First-principles data

formula; symmetry; system; method; remark; result
monoclinic SbO(PO4); C2/c, monoclinic; -; HSE; -; calculated band gap 4.94 eV
rhombohedral Ba3Ca4Pt; R-3m, rhombohedral; wavelength: 800, thickness: 10; GGA-PBEsol; -; "minimum plasma frequency over polarization directions 2.27 eV; reflectance at 800 nm 64 %; LSPR quality factor −ε′/ε″ (λ = 800 nm) 0.65; L* 81; a* -1; CIELAB b* 5"
Na5YO4; Immm; -; r²SCAN; -; "LTC in the direction of easiest heat flow at 300 K from the phonon Boltzmann equation at the r2SCAN level 7.01 W m-1 K-1; mean free path above which phonons carry half of the heat at 300 K (Boltzmann transport, r²SCAN) 20.8 nm; direction-averaged phonon thermal conductivity of the isotopically pure crystal at 300 K from the Boltzmann transport equation with r2SCAN 4.64 W m-1 K-1; Γ_4ph/Γ_total of heat-carrying phonons at 300 K (r2SCAN, BTE) 8 %"
CdHfF6; R-3; -; r²SCAN; without LO-TO splitting; highest Γ-point phonon frequency 637 cm⁻¹